First-principles data

Crystal; Space group; System; Method; Vibrational entropy at 298 K by a learned potential [J/(mol K)]; Pb phonon band center (MLIP) [cm⁻¹]; MLIP-predicted per-axis RMS thermal displacement of Pb atoms at 298 K [Å]
InLuPbS4; Pnma; element: Pb; a learned potential, harmonic, on a structure that the potential relaxed and DFT didn't; 249.2; 57; 0.131